Simulation summary

We ran HSE06 hybrid DFT on the (10-1) surface of Sr2Cu2ZrSe5 in C2/m (ending in Cu over Se, from the bulk band edges) and found that its E_vac − E_VBM is 5.2 eV.
We ran HSE06 hybrid DFT on interstitial Cd in CdZnTe2 in Cm and found that its (1+/2+) defect level above the top of the valence band is 1.19 eV, its (1+/2+) defect level below the bottom of the conduction band is 0.64 eV, its (0/1+) defect level above the top of the valence band is 1.43 eV and its (0/1+) defect level below the bottom of the conduction band is 0.40 eV.
We ran CCSD(T) embedded in RPA+ on Na diffusing interstitially in yttrium aluminum garnet (garnet, charge state +1) (remark: this method missed its lab check) and found that its [1 1̄ 1] migration barrier is 0.42 eV.
When Hf₄N₆U in Cmcm is calculated with r2SCAN+rVV10, from the optical spectrum, the free-carrier plasma energy is 2.20 eV.
When Ba2C2At in C2/c is calculated with r2SCAN+rVV10, the DOS at EF is 0.54 per eV per atom.
We ran r2SCAN meta-GGA on Mg₂Sn₄Sr₃ in C2/m and found that its 46 component of the elastic stiffness tensor in Voigt notation is -0.6 GPa.
When Sc5Ga3N8 in R-3m is calculated with DFT (PBEsol), the static dielectric constant ε0 is 46.
We ran r2SCAN meta-GGA on Au₃Pd₂ in Cmcm and found that its mass density is 16.25 g/cm3, its formation energy ΔEcp relative to the most competing phases is 1 meV/atom, its cohesive energy per atom is 3.80 eV atom⁻¹ and its density of states at the Fermi level is 0.30 per eV per atom.
When Eu3U2O10 in C2/m is calculated with r2SCAN meta-GGA, the net magnetization is 1.12 T and the spin polarization ratio at the Fermi level is 100 %.
When Ge₂PdPtSr in P4/nmm is calculated with r2SCAN meta-GGA, the principal EFG component Vzz at the Sr site is 1.48 ×10²¹ V/m², the electric field gradient asymmetry η at the strontium nucleus is 0.00, the magnitude of the Sr quadrupole coupling constant is 10.9 MHz, the highest Sr NQR frequency is 1.81 MHz, the principal EFG component Vzz at the Pd site is 6.07 ×10²¹ V/m² and the electric field gradient asymmetry η at the palladium nucleus is 0.00.
We ran r2SCAN+rVV10 on C₃₀H₃₄ in P1̄ and found that its 45 component of the elastic stiffness tensor in Voigt notation is -0.8 GPa, its 46 component of the elastic stiffness tensor in Voigt notation is 3.0 GPa and its 56 component of the elastic stiffness tensor in Voigt notation is 0.6 GPa.
We ran r2SCAN+U on O₉Sc₂V₄ in P2/c and found that its incompressibility is 207 GPa.
We ran r2SCAN+rVV10 on a monoclinic TiO(201̄)/hexagonal ScAl₃C₃(0001) junction (remark: this method failed a lab check: work of separation) and found that its work of interfacial separation is 1.51 J m-2.
We ran r2SCAN meta-GGA on Mg₂Sr₂Zn₃ in C2/m and found that its Re εr at 633 nm wavelength is -16 and its imaginary part of the dielectric function at 633 nm is 15.
When lanthanum disulfide in C2/m is calculated with PET-OMat-S (machine-learned potential), the lowest ω_opt(Γ) (< 0 if imaginary) is 67.23 1/cm.
We ran r2SCAN meta-GGA on B₄CGeO₆ in F4̄3m and found that its mean atomic volume is 8 Å3/atom.